Simulation summary

trigonal La2BaSe3 [#164] by r²SCAN+rVV10 → energy above hull 17 meV/atom, cohesive energy 5.43 eV/atom, states at Fermi level 0.41 per eV per atom, unenhanced Sommerfeld coefficient 5.76 mJ/(mol K²), density 5.96 g/cm³
monoclinic RuOsSe4 [#14] by PBEsol → mean linear thermal expansion coefficient at 300 K 6.563 10⁻⁶/K, mean Grüneisen parameter at 300 K 1.537, heat capacity at constant pressure at 300 K 138.96 J/(mol K), entropy at 298.15 K 165.30 J/(mol K)
rhombohedral TiSrH4 [#166] by PBEsol+DMFT → electronic heat capacity coefficient γ 8.616 mJ/(mol K²)
rhombohedral RhMg2Sr [#160] by PBEsol+DMFT → electronic heat capacity coefficient γ 4.284 mJ/(mol K²)
Ti4V2N3S3 [C2/c] by r2SCAN → energy above hull 134 meV/atom, cohesive energy 5.83 eV/atom, states at Fermi level 0.45 per eV per atom, unenhanced Sommerfeld coefficient 12.8 mJ/(mol K²), density 4.99 g/cm³
ruthenium (Ru), +0.75% uniaxial strain parallel to [11-20] by PBEsol+DMFT → electronic heat capacity coefficient γ 2.209 mJ/(mol K²); vs observed: unstrained Ru (A3, P63/mmc): Sommerfeld coefficient = 2.8 mJ/(mol K²)
rhombohedral Ga2PtLi2 [#166] by r2SCAN → energy above hull 0.0 meV/atom, cohesive energy 3.57 eV/atom, states at Fermi level 0.24 per eV per atom, unenhanced Sommerfeld coefficient 2.90 mJ/(mol K²), density 8.23 g/cm³, formation energy with spin-orbit coupling -0.662 eV/atom
Ag3Sn alloyed with Pt at 7 of 18 Ag positions by r2SCAN (remark: it fails the test of stability) → volume change on forming from the elements -6.23 %, heat of formation -0.193 eV/atom, energy above competing phases 0.15 eV/atom
Ti2W3Si4 [P21/c] by r2SCAN → energy above hull 75 meV/atom, cohesive energy 6.19 eV/atom, states at Fermi level 0.58 per eV per atom, unenhanced Sommerfeld coefficient 12.24 mJ/(mol K²), density 9.55 g/cm³, formation energy with spin-orbit coupling -0.404 eV/atom
Ti3Co2Au3 [P-62m] by r2SCAN → energy above hull 36 meV/atom, cohesive energy 4.61 eV/atom, states at Fermi level 0.56 per eV per atom, unenhanced Sommerfeld coefficient 10.56 mJ/(mol K²), density 11.75 g/cm³, formation energy with spin-orbit coupling -0.420 eV/atom
Cu5Sn4 alloyed with Bi at 2 of 12 Sn positions by r2SCAN → volume change on forming from the elements -7.19 %, heat of formation 0.00390 eV/atom, energy above competing phases 0.042 eV/atom
hexagonal zirconium thallium carbide (Zr2TlC) [#194] by r2SCAN → vibrational entropy (50 K) 14.0 J/(mol K), vibrational entropy (100 K) 40.4 J/(mol K), vibrational entropy (200 K) 84.4 J/(mol K), vibrational entropy (298 K) 116.8 J/(mol K), vibrational entropy (600 K) 180.8 J/(mol K), vibrational entropy (1000 K) 230.4 J/(mol K)
TiPtNiZn [I-4m2] by PBEsol+DMFT → electronic heat capacity coefficient γ 4.044 mJ/(mol K²)
ZrWGe [Pnma] by r2SCAN → energy above hull 52 meV/atom, cohesive energy 6.38 eV/atom, states at Fermi level 0.38 per eV per atom, unenhanced Sommerfeld coefficient 2.67 mJ/(mol K²), density 11.03 g/cm³, formation energy with spin-orbit coupling -0.524 eV/atom
tetragonal Pt3Nb [#123] by r2SCAN → lowest optical phonon at the zone centre (negative if imaginary) 75.38 cm⁻¹, mean linear thermal expansion coefficient at 300 K 8.845 10⁻⁶/K, mean Grüneisen parameter at 300 K 2.563, heat capacity at constant pressure at 300 K 100.16 J/(mol K), entropy at 298.15 K 155.36 J/(mol K)
tetragonal Be4CdTe5 [#119] by r²SCAN+rVV10, harmonic, at constant volume → harmonic heat capacity at 298 K by r2SCAN 215 J/(mol K)
hexagonal GaPt2Y [#194] by r2SCAN → energy above hull 19 meV/atom, cohesive energy 5.71 eV/atom, states at Fermi level 0.49 per eV per atom, unenhanced Sommerfeld coefficient 4.64 mJ/(mol K²), density 12.21 g/cm³, formation energy with spin-orbit coupling -1.102 eV/atom
cubic SnNi4U [#216] by r2SCAN → energy above hull 31 meV/atom, cohesive energy 4.78 eV/atom, states at Fermi level 0.89 per eV per atom, unenhanced Sommerfeld coefficient 12.60 mJ/(mol K²), density 11.39 g/cm³, formation energy with spin-orbit coupling -0.244 eV/atom
orthorhombic CuCa2 [#62] by r²SCAN+rVV10 → isochoric heat capacity (50 K) 29.1 J/(mol K), isochoric heat capacity (100 K) 56.1 J/(mol K), isochoric heat capacity (200 K) 69.3 J/(mol K), isochoric heat capacity (298 K) 72.3 J/(mol K), isochoric heat capacity (600 K) 74.1 J/(mol K), isochoric heat capacity (1000 K) 74.7 J/(mol K)
tetragonal InTiHf2C [#123] by PBEsol+DMFT → electronic heat capacity coefficient γ 10.430 mJ/(mol K²)
monoclinic Y4PSe2S [#10] by r2SCAN → energy above hull 0.0 meV/atom, cohesive energy 5.59 eV/atom, states at Fermi level 0.36 per eV per atom, unenhanced Sommerfeld coefficient 6.80 mJ/(mol K²), density 5.20 g/cm³
hexagonal AuNb2C [#194], +1% biaxial strain parallel to (11-20) by PBEsol+DMFT → electronic heat capacity coefficient γ 5.568 mJ/(mol K²)
Y3ZrCr6Mn2Al6C6 [Cm], double counting: fixed, bands: pbesol, kelvin: 600 by PBEsol+DMFT at 600 K with a fixed double counting → magnetic ions' share of the states at the poorer edge of the gap by DMFT, taken as 0 if there is no gap or a wide band sets it 0.00 %, electronic heat capacity coefficient by DMFT 94 mJ/(mol K²)
Sr5InGa4 [P4/mmm] by r2SCAN → energy above hull 92 meV/atom, cohesive energy 2.69 eV/atom, states at Fermi level 0.22 per eV per atom, unenhanced Sommerfeld coefficient 5.3 mJ/(mol K²), density 4.56 g/cm³